Compound  Space group  Functional  Result
orthorhombic Zn4CdS3Se2  Immm, orthorhombic  r2SCAN  unit cell volume (20 atoms) 362.3 Å³; volume per atom 18.12 Å³
ZrTiC2  P4/mmm  PBE  volume of the conventional unit cell 46.77 Å³; number of atoms in the cell 4
CoPt2Fe  Pmmm  PBE  unit cell volume 55.10 Å³; number of formula units Z 1
VIr2Te4Se2  Cm  r2SCAN  volume of the unit cell 422.6 Å³; number of formula units Z 2
monoclinic CoRhNi6Cu6  Pm, monoclinic  PET-OMat-S (machine-learned potential)  volume of the conventional unit cell 160.4 Å³; number of formula units Z 1
hexagonal GeSi2C3  P63mc, hexagonal  GFN1-xTB (tight binding)  unit cell volume (12 atoms) 139.3 Å³; volume per atom 11.61 Å³
Rb2SrHgF6  P21/c  LDA  unit cell volume 356.6 Å³; number of atoms in the cell 20
Ag2WS4  I-42m  LDA  unit-cell volume (14 atoms) 311.6 Å³
tetragonal Li2Cu9NiGa4S16  P-42m, tetragonal  r2SCAN  unit-cell volume (Z = 1) 581.1 Å³
Ru2PtNi  Cmmm  PBEsol  unit cell volume (8 atoms) 105.3 Å³; volume per atom 13.16 Å³
Mn2Fe2Co  R-3m  vdW-DF3-opt1  unit cell volume (hexagonal axes) 151.7 Å³; number of formula units Z 3
tetragonal MgCdSe2  I-42d, tetragonal  PBEsol  conventional cell volume 433.5 Å³; number of atoms in the cell 16
Ni4AlAs3  P-6m2  PET-MAD-S 1.6 (machine-learned potential)  unit cell volume (8 atoms) 111.1 Å³
Cu2Zn2SSe3  Cmmm  PBEsol  unit cell volume (16 atoms) 266.1 Å³
rhombohedral EuCo12C6  R-3m, rhombohedral  PBE+U  cell volume (hexagonal axes) 552.3 Å³; number of formula units Z 3
hexagonal CaGe2Bi2  P63/mmc, hexagonal  r2SCAN  unit cell volume 296.4 Å³; number of formula units Z 2